Calculated properties

orthorhombic SnAl6Ga4 (space group Immm, no. 71) / LDA / volume of the conventional unit cell: 382.4 Å³ / number of formula units Z: 2
tetragonal ZnBaSbAs (space group P4/nmm, no. 129) / GGA-PBE / volume of the conventional unit cell (Z = 2): 222.8 Å³